crystal & symmetry & method & cell volume [Å³] & number of atoms in the cell \\
\hline
LiBa2ReN4 & No. 11 & r²SCAN & 276.6 & 16 \\